Calculated properties

[DFT (PBEsol)] BaCu2Ga (C2/m): unit cell volume = 173.9 Å³, number of atoms in the cell = 8, volume per atom = 21.74 Å³
[HSE12s+SOC] AlW2C2 (Immm): cell volume V = 112.8 Å³, number of formula units Z = 2, volume per atom = 11.28 Å³
[PBE+D3(BJ)] BiTaTe4 (Pmn21): volume of the conventional unit cell (Z = 2) = 365.8 Å³
[BEEF-vdW] La4SnAsTe2 (P2/m): volume of the unit cell = 272.8 Å³, number of atoms in the cell = 8, volume per atom = 34.10 Å³
[PBE+D3(BJ)] PbZnSeTe (R3m): unit cell volume (hexagonal axes, Z = 3) = 377.3 Å³, volume per atom = 31.44 Å³
[DFT (r2SCAN)] Na2Mg5Al18O32F2 (R-3m): unit cell volume (hexagonal axes) = 1858 Å³, number of formula units Z = 3
[DFT (r2SCAN)] Y3Au7Ga4 (C2/m): unit cell volume = 543.5 Å³, number of atoms in the cell = 28
[PET-OMat-S (machine-learned potential)] AgIn2N (P4/mmm): volume of the unit cell = 101.7 Å³, number of atoms in the cell = 4
[vdW-DF2] MgHf3ZrZn (I4/mmm): conventional cell volume = 534.7 Å³, number of formula units Z = 4
[DFT-LDA] CdHgSSe (R3m): unit-cell volume (hexagonal axes) = 306.8 Å³, number of formula units Z = 3, volume per atom = 25.56 Å³
[DFT (PBE)] Sr2HfTiO6 (Fm-3m): unit-cell volume = 526.7 Å³, number of formula units Z = 4, volume per atom = 13.17 Å³
[DFT (r2SCAN)] HfPtSi (F-43m): unit cell volume (Z = 4) = 222.8 Å³
[DFT-LDA] InGa3Se3S (P3m1): volume of the conventional unit cell = 191.6 Å³, number of atoms in the cell = 8
[DFT (r2SCAN)] Y4Pd3Al16 (P4/mmm): conventional cell volume (Z = 1) = 422.5 Å³
[r²SCAN+rVV10] Tl3GeF7 (Cm): conventional cell volume = 394.2 Å³, number of formula units Z = 2
[r²SCAN+D4] tantalum nickel sulfide (Cmcm): conventional cell volume (32 atoms) = 638.4 Å³, volume per atom = 19.95 Å³
[DFT (r2SCAN)] Ti4WRh3 (P4/mmm): volume of the unit cell (Z = 1) = 120.2 Å³
[MACE-MPA-0 (machine-learned potential)] BaRu2Ge2 (Fddd): unit cell volume (Z = 8) = 887.7 Å³, volume per atom = 22.19 Å³
[r²SCAN+D3(BJ)] AsP5 (Cm): cell volume V (Z = 2) = 245.2 Å³, volume per atom = 20.43 Å³
[revTPSS] B3N2P (C222): cell volume V = 186.0 Å³, number of formula units Z = 4
[DFT (PBEsol)] Bi2InGaO6 (P-6m2): unit cell volume (10 atoms) = 143.5 Å³
[PET-OMat-S (machine-learned potential)] La2ZnNbO6 (P4/mmm): unit cell volume = 132.6 Å³, number of formula units Z = 1
[BEEF-vdW] TiAl6 (C2/m): cell volume V (14 atoms) = 230.0 Å³
[r²SCAN+U] SrMn(SO4)2 (R-3): conventional cell volume (hexagonal axes) = 437.8 Å³, number of formula units Z = 3